Calculated properties

At the DFT-r2SCAN level, MgPt2Sr2 [Immm, orthorhombic] shows a total magnetic moment of 0.00 μB per formula unit.

At the r2SCAN+rVV10 level, O8V2W [Pmmn, orthorhombic] shows a magnetic moment of 0.00 μB per formula unit.

At the DFT-r2SCAN level, Ti4CoAu [P4/mmm] shows a total magnetic moment of 0.47 μB per formula unit.

At the DFT-PBEsol level, Cr2S3 [R-3, rhombohedral] shows a total spin moment of 0.00 μB per formula unit.

At the WC level, Al3Co4W [I4/mmm, tetragonal] (remark: another spin order may be lower) shows a magnetic moment of 2.96 μB/formula unit.

At the DFT-PBE level, Co3PdPt2 [P3m1] (remark: another spin order may be lower) shows a net moment per formula unit of 6.35 μB.

At the r2SCAN+rVV10 level, Ca2Cl3 [P63mc, hexagonal] shows a total spin moment of 0.00 μB per formula unit.

At the r2SCAN+rVV10 level, Zr3V2As3 [P4/nmm] shows a magnetic moment per formula unit of 0.00 μB.

At the DFT-r2SCAN level, BPd9 [P-1, triclinic] (remark: the magnetic order is undecided) shows a total magnetic moment of 0.93 μB per formula unit.

At the r2SCAN+rVV10 level, AcSe [P63/mmc, hexagonal] shows a net moment per formula unit of 0.00 μB.

According to DFT-r2SCAN, AuLa4Rh2 [I-42d, tetragonal] has a net magnetic moment of 0.00 μB/formula unit.

According to DFT-r2SCAN, Ca3LiO6Ru [R-3c, rhombohedral] has a net magnetic moment of 0.00 μB per formula unit.

At the DFT-HSE06 level, NiTaO4 [I41md] shows a magnetic moment of 1.00 μB/formula unit.

At the r2SCAN+SOC level, Co2In3 [P-3m1, trigonal] (remark: another spin order may be lower) shows a total spin moment of 2.13 μB per formula unit.

According to r2SCAN+U, Co2F7Rb [I41/amd, tetragonal] has a magnetic moment of 0.00 μB per formula unit.

At the r2SCAN+U level, GaO6SbTi [P42nm, tetragonal] shows a total magnetic moment of 0.00 μB per formula unit.